According to PBEsol, a neutral Ga vacancy (V_Ga) in NbGaF6 (R-3) (32-atom simulation cell) has a computed ε(lowest unoccupied) − ε(highest occupied) of 0.000 eV.
According to r²SCAN, Ba2Pt2In (C2/c) has an absorption cross section per unit volume of a small sphere in water from 400 to 700 nm of 23 μm²/μm³ and an absorption cross section per unit volume of a small sphere in water from 700 to 1350 nm of 5.7 μm²/μm³.